Simulation summary

WC gives L21 TiMn$_2$Al (remark: doubtful) a total magnetic moment per formula unit of 2.97 μB.